Computed values

r²SCAN run on orthorhombic InZn5 (space group #65) finished: absorption of a small sphere in water (400 to 700 nm) = 6.0 μm²/μm³, absorption of a small sphere in water (700 to 1350 nm) = 0.25 μm²/μm³
r²SCAN run on monoclinic CrNbSi4 (space group #12) finished: absorption of a small sphere in water (400 to 700 nm) = 6.8 μm²/μm³, absorption of a small sphere in water (700 to 1350 nm) = 3.8 μm²/μm³
r²SCAN run on tetragonal AlNi2Zr2 (space group #127) finished: absorption of a small sphere in water (400 to 700 nm) = 13 μm²/μm³, absorption of a small sphere in water (700 to 1350 nm) = 4.4 μm²/μm³
r²SCAN run on tetragonal Al4CuPd3 (space group #123) finished: absorption of a small sphere in water (400 to 700 nm) = 24 μm²/μm³, absorption of a small sphere in water (700 to 1350 nm) = 3.9 μm²/μm³
r²SCAN run on YPd6As4 (space group P-6m2) finished: absorption of a small sphere in water (400 to 700 nm) = 19 μm²/μm³, absorption of a small sphere in water (700 to 1350 nm) = 6.2 μm²/μm³
r²SCAN run on Ca6Ir7Al16 (space group Fm-3m) finished: absorption of a small sphere in water (400 to 700 nm) = 22 μm²/μm³, absorption of a small sphere in water (700 to 1350 nm) = 6.4 μm²/μm³
r²SCAN run on orthorhombic Ge2NiRu (space group #26) finished: absorption of a small sphere in water (400 to 700 nm) = 11 μm²/μm³, absorption of a small sphere in water (700 to 1350 nm) = 3.6 μm²/μm³
r²SCAN run on tetragonal Co2Ti3V (space group #123) finished: absorption of a small sphere in water (400 to 700 nm) = 9.3 μm²/μm³, absorption of a small sphere in water (700 to 1350 nm) = 4.5 μm²/μm³
r²SCAN+rVV10 run on monoclinic AsPTe2Y4 (space group #10) finished: absorption of a small sphere in water (400 to 700 nm) = 11 μm²/μm³, absorption of a small sphere in water (700 to 1350 nm) = 15 μm²/μm³
r²SCAN run on hexagonal Al3Hf2Rh (space group #194) finished: absorption of a small sphere in water (400 to 700 nm) = 15 μm²/μm³, absorption of a small sphere in water (700 to 1350 nm) = 5.6 μm²/μm³
r²SCAN run on Sc4SnS2 (space group Cmcm) finished: absorption of a small sphere in water (400 to 700 nm) = 21 μm²/μm³, absorption of a small sphere in water (700 to 1350 nm) = 8.0 μm²/μm³
r²SCAN+rVV10 run on triclinic BrCl3Cu (space group #2) finished: absorption of a small sphere in water (400 to 700 nm) = 13 μm²/μm³, absorption of a small sphere in water (700 to 1350 nm) = 9.0 μm²/μm³
r²SCAN run on hexagonal Co3MnSc2 (space group #194) finished: absorption of a small sphere in water (400 to 700 nm) = 15 μm²/μm³, absorption of a small sphere in water (700 to 1350 nm) = 4.3 μm²/μm³
r²SCAN run on BaPtSi (space group P213) finished: absorption of a small sphere in water (400 to 700 nm) = 16 μm²/μm³, absorption of a small sphere in water (700 to 1350 nm) = 5.7 μm²/μm³
r²SCAN run on orthorhombic Ga4NiTm (space group #63) finished: absorption of a small sphere in water (400 to 700 nm) = 11 μm²/μm³, absorption of a small sphere in water (700 to 1350 nm) = 3.9 μm²/μm³
r²SCAN run on monoclinic Ga3In2Zn2 (space group #12) finished: absorption of a small sphere in water (400 to 700 nm) = 3.6 μm²/μm³, absorption of a small sphere in water (700 to 1350 nm) = 1.0 μm²/μm³
r²SCAN run on cubic IrRuY2 (space group #225) finished: absorption of a small sphere in water (400 to 700 nm) = 23 μm²/μm³, absorption of a small sphere in water (700 to 1350 nm) = 5.6 μm²/μm³
r²SCAN run on tetragonal Ag2Sn2Sr (space group #139) finished: absorption of a small sphere in water (400 to 700 nm) = 26 μm²/μm³, absorption of a small sphere in water (700 to 1350 nm) = 3.9 μm²/μm³
r²SCAN run on hexagonal CaPPd (space group #187) finished: absorption of a small sphere in water (400 to 700 nm) = 26 μm²/μm³, absorption of a small sphere in water (700 to 1350 nm) = 6.8 μm²/μm³
r²SCAN+rVV10 run on trigonal AgBr6SbTl (space group #163) finished: absorption of a small sphere in water (400 to 700 nm) = 3.9 μm²/μm³, absorption of a small sphere in water (700 to 1350 nm) = 5.2 μm²/μm³
r²SCAN run on orthorhombic CaGe2Mg (space group #62) finished: absorption of a small sphere in water (400 to 700 nm) = 11 μm²/μm³, absorption of a small sphere in water (700 to 1350 nm) = 6.8 μm²/μm³
r²SCAN run on UPd2Si2 (space group I4/mmm) finished: absorption of a small sphere in water (400 to 700 nm) = 21 μm²/μm³, absorption of a small sphere in water (700 to 1350 nm) = 6.0 μm²/μm³
r²SCAN run on tetragonal CuGa2Ni2 (space group #127) finished: absorption of a small sphere in water (400 to 700 nm) = 15 μm²/μm³, absorption of a small sphere in water (700 to 1350 nm) = 8.1 μm²/μm³
r²SCAN run on AgAu5Al4 (space group Immm) finished: absorption of a small sphere in water (400 to 700 nm) = 14 μm²/μm³, absorption of a small sphere in water (700 to 1350 nm) = 3.8 μm²/μm³